Computed values

Compound & Symmetry & System & Functional & Remark & Result \\
\hline
barium gadolinium tantalate & Fm-3m & on the lattice of Ba2ScTaO6 & HSE06 & - & largest spin moment on one atom 6.868 μB \\
V$_4$Fe$_5$Al & P4/mmm & (101) surface plane, 11.1 Å film & r2SCAN & doubtful & largest spin moment on one atom 2.972 μB; density of states within about 0.2 eV of the Fermi level 0.767 states/eV per atom; spin polarisation near the Fermi level 1.06 % \\
BaInVF$_6$ & P3m1 & - & r2SCAN+D3(BJ) & - & largest spin moment on one atom 1.633 μB \\
BaSrZrMnO6 & F-43m & - & LDA+U & not the ground state & largest spin moment on one atom 2.896 μB; energy of mixing from Sr2ZrMnO6 and Ba2ZrMnO6 in the Fm-3m structure 5.139 meV/atom \\